Simulation summary

DFT (r2SCAN) run on ordered Sc0.6In0.4N (space group Immm, No. 71) finished: unit cell volume (20 atoms) = 239.2 Å³
DFT-PBE run on Zr (space group Cmcm, No. 63) finished: unit cell volume = 93.60 Å³, number of atoms in the cell = 4
DFT (r2SCAN) run on scandium hafnium nitride ScHf5N4 (space group C2/m, No. 12) finished: unit cell volume = 277.2 Å³, number of formula units Z = 2
r2SCAN+rVV10 run on barium magnesium telluride BaMgTe2 (space group Pnma, No. 62) finished: unit cell volume (16 atoms) = 556.0 Å³
DFT-PBE run on palladium gold antimonide Pd3Au3Sb2 (space group R-3m, No. 166) finished: unit cell volume (hexagonal axes, 24 atoms) = 446.8 Å³
DFT (LDA) run on Hf-Pt-Co compound Hf4PtCo (space group P4/mmm, No. 123) finished: unit cell volume = 104.5 Å³, number of atoms in the cell = 6
DFT-PBEsol run on indium gallium nitride InGa2N3 (space group P3m1, No. 156) finished: unit cell volume (Z = 2) = 152.4 Å³, volume per atom = 12.70 Å³
HISS+SOC run on Ga4NP2Sb (space group Pmm2, No. 25) finished: unit cell volume = 153.3 Å³, number of atoms in the cell = 8, volume per atom = 19.16 Å³
r2SCAN+U run on copper zinc vanadium oxide CuZnV2O6 (space group C2, No. 5) finished: unit cell volume = 871.2 Å³, number of formula units Z = 8
DFT (r2SCAN) run on Sr-Mg-Ag compound SrMgAg5 (space group I-4m2, No. 119) finished: unit cell volume (Z = 2) = 289.5 Å³
r2SCAN+rVV10 run on Si6H18F2N2Pd (space group C2/m, No. 12) finished: unit cell volume (Z = 2) = 662.5 Å³
DFT (r2SCAN) run on tungsten iron silicide WFeSi2 (space group P4/nmm, No. 129) finished: unit cell volume (32 atoms) = 410.9 Å³
PET-OMat-S (machine-learned potential) run on Au3Pd2In (space group P-6m2) finished: unit cell volume (Z = 1) = 106.8 Å³
r2SCAN+U+rVV10 run on lithium manganese bromide LiMnBr4 (space group P-1, No. 2) finished: unit cell volume = 152.5 Å³, number of atoms in the cell = 6, volume per atom = 25.41 Å³
MACE-MPA-0 (machine-learned potential) run on hafnium vanadium oxide Hf3VO8 (space group Pmm2, No. 25) finished: unit cell volume (Z = 1) = 133.3 Å³
EAM (force field) run on W-Pd-Pt compound WPd2Pt (space group Fmmm, No. 69) finished: unit cell volume (16 atoms) = 252.5 Å³